| crystal | space group | system | method | remark | result |
|---|---|---|---|---|---|
| Ni6CoAl | P4/mmm | - | PBEsol+DMFT | - | electronic heat capacity coefficient γ 97.12 mJ/(mol K²) |
| SnGaTi₆ | Amm2, orthorhombic | - | DFT (r2SCAN) | - | energy above hull 21 meV/atom; cohesive energy 4.60 eV/atom; states at Fermi level 0.88 per eV per atom; unenhanced Sommerfeld coefficient 16.48 mJ/(mol K²); density 5.72 g/cm³; formation energy with spin-orbit coupling -0.324 eV/atom |
| CuBiP₂Se₆ | R3̄, rhombohedral | - | r2SCAN+rVV10 | - | isochoric heat capacity (50 K) 98 J/(mol K); isochoric heat capacity (100 K) 163 J/(mol K); isochoric heat capacity (200 K) 212 J/(mol K); isochoric heat capacity (298 K) 230 J/(mol K); isochoric heat capacity (600 K) 244 J/(mol K); isochoric heat capacity (1000 K) 247 J/(mol K) |
| Pt₃RhW | C2/c, monoclinic | - | DFT (r2SCAN) | - | energy above hull 34 meV/atom; cohesive energy 6.33 eV/atom; states at Fermi level 0.84 per eV per atom; unenhanced Sommerfeld coefficient 9.90 mJ/(mol K²); density 19.4 g/cm³; formation energy with spin-orbit coupling -0.233 eV/atom |
| Pt2CdSi | Pmmn | - | DFT (r2SCAN) | - | energy above hull 0.0 meV/atom; cohesive energy 4.91 eV/atom; states at Fermi level 0.27 per eV per atom; unenhanced Sommerfeld coefficient 2.60 mJ/(mol K²); density 12.56 g/cm³; formation energy with spin-orbit coupling -0.600 eV/atom |
| Fe₄CuLa₃Sr₂O₁₅ | R3̄m, rhombohedral | - | r2SCAN+U | - | energy above hull 17 meV/atom; states at Fermi level 0.09 per eV per atom; unenhanced Sommerfeld coefficient 5.0 mJ/(mol K²); density 6.38 g/cm³ |
| glassy Zr-Hf-O-N (cation ratio Zr:Hf = 58:42, N/(N+O) = 0.2) | - | - | r2SCAN+rVV10 | a learned potential made the glass | vibrational entropy at 300 K 2.36 k_B per atom; zero-point energy 67.9 meV/atom |
| TiSc₂N₃ | P3̄m1, trigonal | element: Ti | r2SCAN, harmonic | - | ratio of the lowest phonon gap's upper edge to its lower (1 if there is no gap) by r2SCAN 1; zero-point energy by r2SCAN 73.0 meV per atom; vibrational entropy at 298 K by r2SCAN 87.0 J/(mol K); mean frequency of Ti's vibrations by r2SCAN 252 cm⁻¹; mean force constant of Ti by r2SCAN 198 N/m; root-mean-square displacement of Ti along one axis at 0 K by r2SCAN 0.0394 Å |
| glassy silicon zirconium oxide (Zr/(Si+Zr) = 0.22) | - | - | r2SCAN+rVV10 | a learned potential made the glass | vibrational entropy at 300 K 1.84 k_B per atom; zero-point energy 96.7 meV/atom |
| mu-Nb6Co7 | R-3m | - | PBEsol+DMFT | - | electronic heat capacity coefficient γ 67.05 mJ/(mol K²) |
| SnVS₄(110) surface | Imma, orthorhombic | 4.9 Å film | PBEsol+DMFT | - | electronic heat capacity coefficient γ 4.674 mJ/(mol K²) |
| Co₉NbSc₂ | R3̄m, rhombohedral | - | DFT (r2SCAN) | - | energy above hull 72 meV/atom; cohesive energy 4.84 eV/atom; states at Fermi level 1.07 per eV per atom; unenhanced Sommerfeld coefficient 30.4 mJ/(mol K²); density 7.63 g/cm³ |